| Compound | Symmetry | Method | E_above_hull [meV per atom] | Cohesive energy per atom [eV/atom] | Density [g cm⁻³] | Formation energy E_f calculated with spin–orbit coupling (SOC) [eV/atom] |
|---|---|---|---|---|---|---|
| K3Pb2PaS6 | C2/m | r²SCAN+rVV10 | 0.0 | 4.29 | 4.81 | -1.391 |